Computed values

Q: What does r2SCAN give for Sr2CoZnO2S2 (No. 156) (on the lattice of Sr2CoZnO2Se2)?
A: The largest spin moment on one atom is 2.518 μB.

Q: What does r2SCAN give for a N atom occupying an O site in amorphous Al28.57Mg14.29O57.14 (mean over sites) (remark: the same calculation in HSE06 failed its lab check; a learned potential made the glass)?
A: The transition level above valence band (+1/0) is 0.53 eV, the transition level above valence band (0/-1) is 1.15 eV and the transition level above valence band (+1/-1) is 0.84 eV.

Q: What does HSE06 give for potassium tetrahydridozincate (No. 62)?
A: The calculated least direct gap is 5.31 eV.

Q: What does r2SCAN+rVV10 give for amorphous 20.5In2O3·34.9SnO2·34.9ZnO·9.6ZrO2 (remark: a learned potential made the glass; this method failed its lab check; its conductivities tend to be low)?
A: The Allen-Feldman thermal conductivity (100 K) is 0.459 W/(m K), the Allen-Feldman thermal conductivity (150 K) is 0.611 W/(m K), the Allen-Feldman thermal conductivity (200 K) is 0.715 W/(m K), the Allen-Feldman thermal conductivity (250 K) is 0.787 W/(m K), the Allen-Feldman thermal conductivity (400 K) is 0.897 W/(m K) and the Allen-Feldman thermal conductivity (500 K) is 0.929 W/(m K).

Task: estimate the r2SCAN+rVV10 result for Sr3SiO (100)/Ga7Te10 (01-12).
Answer: work of separation 1.34 J/m² and shortest distance across 2.26 Å

Task: estimate the r2SCAN with HSE06 band edges result for antisite Hf on the Sr sublattice in strontium hafnium oxide (No. 62).
Answer: unpaired electrons (charge +2) 0.00, unpaired electrons (charge +1) 1, unpaired electrons (charge 0) 0.00, unpaired electrons (charge -1) 1 and unpaired electrons (charge -2) 0.00

Q: What does r2SCAN give for Co3PdC (Pm-3m)?
A: The density of states within about 0.2 eV of the Fermi level is 0.546 states/eV per atom, the spin polarisation near the Fermi level is -57.35 % and the largest spin moment on one atom is 1.792 μB.

Q: What does r2SCAN+D4 give for Cu2ZnIn2Se2S3 (No. 8) (remark: doubtful: it includes the strain energy of another functional's geometry)?
A: The formation energy is -0.68 eV per atom.

Q: What does r2SCAN with spin–orbit coupling give for ordered Ba0.5Sr0.5As3 (No. 8) (remark: The undoped crystal's own electrons and holes change the coefficient by 10 μV/K or more up to 10²⁰ per cm³ at 300 K, up to 10²⁰ at 600 K and up to 10²⁰ at 900 K, and the second set's often at heavier doping and lower temperature too. Those values, of which some even have their sign reversed, hang on the overlap, and on giving electrons and holes the same relaxation time. r2SCAN can close a real gap. HSE06 gives these bands a gap of 0.03 eV)?
A: The undoped conductivity over relaxation time (300 K) is 17 ×10¹⁸ per Ω m s, the undoped conductivity over relaxation time (600 K) is 20 ×10¹⁸ per Ω m s and the undoped conductivity over relaxation time (900 K) is 25 ×10¹⁸ per Ω m s.

Q: What does r2SCAN+rVV10 give for MoP (10-11)/TaRu (101)?
A: The work of separation is 4.42 J/m², the shortest distance across is 2.48 Å and the contact potential is -0.33 eV.

Task: estimate the r2SCAN result for LiGd2OsO6 (No. 14).
Answer: mean Bader charge (Li) 0.90 e, mean Bader charge (Gd) 2.18 e, mean Bader charge (Os) 2.25 e and mean Bader charge (O) -1.25 e

Q: What does r2SCAN and r2SCAN+rVV10 give for protactinium(V) oxybromide (No. 12)?
A: The highest polar longitudinal frequency is 538 cm-1.

Q: What does HSE06 give for V on Ga's site in BaGa2Se4 (Cccm)?
A: The transition level above valence band (+1/0) is 0.52 eV, the transition level below conduction band (+1/0) is 2.29 eV, the transition level above valence band (0/-1) is 2.37 eV and the transition level below conduction band (0/-1) is 0.44 eV.

Q: What does r2SCAN+rVV10 with HSE06 band edges give for R-3m Ba3V2O8(01-12) on R-3m Ba3Nb2O8(01-12), fit 2?
A: The valence offset (film less substrate) is -0.127 eV and the conduction offset (film less substrate) is -0.975 eV.

Task: estimate the r2SCANh result for α-LiGaO2 (R-3m).
Answer: net magnetic moment 0.00 μB per atom

Q: What does r2SCAN give for monoclinic digallium trisulfide (No. 9)?
A: The mean on site force constant (Ga) is 183 N/m and the mean on site force constant (S) is 154 N/m.

Task: estimate the r2SCAN result for Sc5Ru4Cu (No. 123).
Answer: electrons per atom (filled shells, Sc 3d) 1.8, band centre from the Fermi level (filled shells, Sc 3d) -1.90 eV, electrons per atom (filled shells, Ru 4d) 7.6, band centre from the Fermi level (filled shells, Ru 4d) -1.78 eV, electrons per atom (filled shells, Cu 3d) 9.7 and band centre from the Fermi level (filled shells, Cu 3d) -3.42 eV

Q: What does B3LYP give for BaSnS2 (No. 14)?
A: The formation energy is -1.49 eV per atom.

Task: estimate the r2SCAN+rVV10 shifted to the HSE06 gap result for CsIn3Cl8 (No. 164).
Answer: onset of direct absorption at 1 per μm 3.72 eV, calculated onset above band gap 0.27 eV, onset of direct absorption at 10 per μm 4.06 eV, direct absorption at 589 nm 0.00 per μm and efficiency of an ideal solar cell 0.5 μm thick by direct absorption 0.5 %

Task: estimate the r2SCAN result for La2Ag3Zn (Cm).
Answer: bulk modulus 58 GPa

Q: What does PBE0 give for Y2SnTe4 (No. 1) (P1 order)?
A: The calculated band gap is 1.68 eV.

Task: estimate the PBEsol result for LaCoAl4Ge2 (No. 166).
Answer: volume 19.1 Å³ per atom

Task: estimate the r2SCAN+rVV10 result for Sr2AgAuAs2 (No. 187).
Answer: elastic constant (C11) 145 GPa, elastic constant (C12) 58.5 GPa, elastic constant (C13) 27.7 GPa, elastic constant (C33) 79.2 GPa and elastic constant (C44) 31.5 GPa

Task: estimate the PBEsol result for MgZn2S2Te (P3m1) (remark: without LO-TO splitting).
Answer: highest zone-center phonon frequency 338 cm⁻¹